| Formula | Space group | Functional | Result |
|---|---|---|---|
| Fe-Co-Pt compound Fe3CoPt12 | P4/mmm, #123 | r2SCAN | Fe-site μ_spin magnitude (incl. SOC) 3.58 Bohr magnetons; Co-site μ_spin magnitude (incl. SOC) 2.34 Bohr magnetons |
| Hf-Fe-Zn compound Hf3Fe8Zn | R3m, #160 | r2SCAN | Hf-site μ_spin magnitude (incl. SOC) 0.54 Bohr magnetons; Fe-site μ_spin magnitude (incl. SOC) 2.44 Bohr magnetons; total m_s (with SOC) 15.57 μB per formula unit |